DFT results

Mg₄Pd₂CuAg [R-3m] by r2SCAN => partial DOS of Pd 4d states at EF per eV and Pd atom 0.16, partial DOS of Cu 3d states at EF per eV and Cu atom 0.069, partial DOS of Ag 4d states at EF per eV and Ag atom 0.032
Y₆Sb₃As₂Te [C2/m] by r²SCAN+rVV10 => partial DOS of Te 5p states at EF per eV and Te atom 0.047